DFT results

At the r²SCAN level, Pr2CuO4 in Cmce shows a Néel temperature TN with the 4f magnetic moments neglected of 245 K, a TMF (4f moments excluded) of 455 K, a Weiss temperature neglecting the 4f magnetic moments of -210 K, an energy width of the spin-wave spectrum of 471 meV and a maximum spin wave speed c_max of 160 km/s.

At the r²SCAN level, PrVGe₃ in P6₃/mmc shows a Néel temperature TN with the 4f magnetic moments neglected of 695 K, a TMF (4f moments excluded) of 1090 K, an energy width of the spin-wave spectrum of 433 meV and a maximum spin wave speed c_max of 130 km/s.